Computed values

Compound; Symmetry; System; Functional; Remark; Result
B2 VRu; Pm-3m; started as CsCl type; GGA-PBEsol; -; "density of states within about 0.2 eV of the Fermi level 1.610 states/eV per atom; mean Fermi velocity 3.075 10⁵ m/s; shear modulus (Hill average) 84.92 GPa; Young's modulus (Hill average) 231.1 GPa; elastic constant C11 355.2 GPa; elastic constant C12 236.6 GPa"
La2AuSb; P4/mmm; -; vdW-DF3-opt1; -; "density of states within about 0.2 eV of the Fermi level 1.025 states/eV per atom; mean Fermi velocity 2.869 10⁵ m/s"
ScLiZnAl; F-43m; -; r²SCAN; -; "density of states within about 0.2 eV of the Fermi level 0.350 states/eV per atom; mean Fermi velocity 6.252 10⁵ m/s"
γ-TiCu; -; [100]–[001] shear strain: +3%; HSE; -; "density of states within about 0.2 eV of the Fermi level 0.429 states/eV per atom; mean Fermi velocity 4.777 10⁵ m/s; energy relative to the unstrained cell 3.130 meV/atom; shear stress 2.438 GPa"
HfVMoGa₄; I-4m2; -; LDA+SOC; -; density of states within about 0.2 eV of the Fermi level 0.532 states/eV per atom
CsBiN; C2/m; (010) biaxial strain, ε = -1%; AM05; -; density of states within about 0.2 eV of the Fermi level 0.555 states/eV per atom
A15 V₃Pd; -; -; BEEF-vdW; -; density of states within about 0.2 eV of the Fermi level 1.648 states/eV per atom
C16 Zr₂Ni; I4/mcm; -; rVV10; -; density of states within about 0.2 eV of the Fermi level 1.109 states/eV per atom
W2CSi; Imm2; -; LDA; -; "density of states within about 0.2 eV of the Fermi level 0.293 states/eV per atom; mean Fermi velocity 4.541 10⁵ m/s"
ZrAl3-type Pd₃In; I4/mmm; uniaxial strain ε = +1% along [001]; GGA-PBEsol; -; "density of states within about 0.2 eV of the Fermi level 0.498 states/eV per atom; energy relative to the unstrained cell 0.354 meV/atom; uniaxial stress, positive in tension 0.722 GPa"
Ca3Zn3Hg; Imm2; -; GGA-PBEsol; -; density of states within about 0.2 eV of the Fermi level 0.730 states/eV per atom
BaZnCuSi; R3m; -; r²SCAN; -; "density of states within about 0.2 eV of the Fermi level 0.580 states/eV per atom; mean Fermi velocity 4.301 10⁵ m/s; Drude plasma energy (mean over directions) 4.248 eV; Drude plasma energy (in the basal plane) 4.857 eV; Drude plasma energy (along c) 2.637 eV; resistivity times mean free path, ρλ (mean over directions) 15.55 10⁻¹⁶ Ω m²"
CaCrRh₂; P4/mmm; -; OFR2; -; "density of states within about 0.2 eV of the Fermi level 0.669 states/eV per atom; mean Fermi velocity 3.606 10⁵ m/s; spin polarisation near the Fermi level 28.49 %; largest spin moment on one atom 2.185 μB"
PuCo2; Fd-3m; -; GGA-PBEsol; doubtful; "density of states within about 0.2 eV of the Fermi level 2.336 states/eV per atom; spin polarisation near the Fermi level 73.02 %; largest spin moment on one atom 4.477 μB"
Ti₂RuSi₂; P4/mbm; -; r²SCAN; -; density of states within about 0.2 eV of the Fermi level 0.552 states/eV per atom
Ca₂Pd₆B; Fm-3m; -; HSE; -; density of states within about 0.2 eV of the Fermi level 0.155 states/eV per atom
In₂Te₃; Fdd2; -; GGA-PBEsol; -; density of states within about 0.2 eV of the Fermi level 0.225 states/eV per atom
TiZrTa₂Si₂; I4mm; -; N12; -; density of states within about 0.2 eV of the Fermi level 0.506 states/eV per atom
Zn₂C; P6₃/mmc; -; WC; -; density of states within about 0.2 eV of the Fermi level 0.355 states/eV per atom
α-Sr2VO4; I4/mmm; -; GGA-PBEsol; -; "density of states within about 0.2 eV of the Fermi level 0.325 states/eV per atom; spin polarisation near the Fermi level 82.51 %; largest spin moment on one atom 0.588 μB"
Sc2CoAl4Ge2; I4/mmm; (100) surface, 6.0 Å film; GGA-PBEsol; -; density of states within about 0.2 eV of the Fermi level 0.569 states/eV per atom
Sr₂RuS₄; I4/mmm; 1 GPa; HSE; -; density of states within about 0.2 eV of the Fermi level 0.255 states/eV per atom
Pb₃LaSe₄; Cmmm; -; r2SCAN+rVV10; -; density of states within about 0.2 eV of the Fermi level 0.368 states/eV per atom
CuSiP₂; I-42d; -; PBEsol+SOC; -; density of states within about 0.2 eV of the Fermi level 0.544 states/eV per atom